Calculated properties

PBEsol+DMFT gives Heusler ScCo2Sn (+1.5% biaxial strain in the (001) plane) a Sommerfeld coefficient γ of 32.096 mJ/(mol K²).
PET-MAD, harmonic, at constant volume, on a structure that the potential relaxed and DFT didn't predicts that Ni2Sb2Te5 [Cm] has a constant-volume heat capacity CV at 298 K (MLIP, harmonic approximation) of 217.8 J/(mol K).